First-principles data

formula, symmetry, functional, remark, result
cubic KLaNbTiO₆, F4̄3m, DFT (PBEsol), -, unit cell volume 491.5 Å³; number of atoms in the cell 40
ZrTi2MoZn2, Cmmm, r2SCAN+SOC, -, conventional cell volume 198.8 Å³; number of formula units Z 2
CdIn2GeN4, I-4, DFT (r2SCAN), -, cell volume (16 atoms) 229.1 Å³
Al3VO6, R3, r2SCAN+U, -, volume of the conventional unit cell (hexagonal axes) 268.2 Å³; number of atoms in the cell 30; volume per atom 8.940 Å³
hexagonal Rh₃GaGe₂, P6/mmm, DFT (PBEsol), -, unit cell volume (6 atoms) 97.97 Å³; volume per atom 16.33 Å³
orthorhombic Ga₄N₂PAs, Pmm2, TM, doubtful: the cell isn't fully relaxed, volume of the unit cell (Z = 1) 126.9 Å³; volume per atom 15.87 Å³
orthorhombic Ti₂SiO₆, P222, DFT (r2SCAN), -, unit cell volume (63 atoms) 807.0 Å³
CaC2-type calcium peroxide, -, PBE+D3(BJ), -, unit-cell volume (6 atoms) 72.91 Å³